{"formula": "CoAs2O6", "sg": "P-31m", "xc": "r2SCAN+U", "volume of the conventional unit cell [Å³]": 89.46, "number of formula units Z": 1}
{"formula": "Ba2La2O5", "sg": "P4/mmm", "xc": "PBEsol", "volume of the conventional unit cell [Å³]": 179.9, "number of atoms in the cell": 9}
{"formula": "In4PAsSb2", "sg": "R3m", "xc": "PBEsol", "volume of the conventional unit cell (hexagonal axes) [Å³]": 735.3, "number of formula units Z": 3, "volume per atom [Å³]": 30.64}
{"formula": "1T-HfS2", "sg": "P-3m1", "xc": "PET-OMat-S+D3(BJ) (machine-learned potential)", "volume of the conventional unit cell (3 atoms) [Å³]": 64.48, "volume per atom [Å³]": 21.49}